Simulation summary

With r²SCAN, we obtain for Ca3Pt2Ge4 (C2/m) an elastic modulus c11 of 101 GPa, an elastic modulus c12 of 50.5 GPa, an elastic modulus c13 of 38.5 GPa, an elastic modulus c22 of 145 GPa, an elastic modulus c23 of 58.6 GPa and an elastic modulus c33 of 118 GPa.

Calculations on MgMo2O4 (Fd-3m) with PBEsol+U yield a frequency ω of the strongest infrared-active mode of 435 cm^-1, a maximum IR mode intensity of 2912 km/mol, a total IR intensity of 4269 km/mol and a max. polar LO freq. of 653 cm^-1.